Computed values

| crystal | space group | case | measured | method | B_0 [GPa] |
|---|---|---|---|---|---|
| Mo2CrB2 | P4/mbm, No. 127 | - | - | r2SCAN | 290 |
| HfS2 | P21/c | - | HfS2 (P-3m1): bulk modulus = 31.9 GPa | PBEsol | 76 |
| pyrite-type ruthenium diselenide | - | pressure: 3 GPa | - | PET-OMAD-S (machine-learned potential) | 161 |
| Mg2Ni3Si-type Gd2Rh3Ga | - | - | - | r2SCAN | 138 |
| Ti3VB5O | Cmcm, No. 63 | spin-restricted | - | r2SCAN | 261 |
| tetragonal BaNi2As2 | I4/mmm, No. 139 | - | - | r2SCAN | 70 |
| VCuAl | P63/mmc | - | - | r2SCAN | 127 |
| full-Heusler TiNi2Sn | - | pressure: 8 GPa | - | PBEsol | 210 |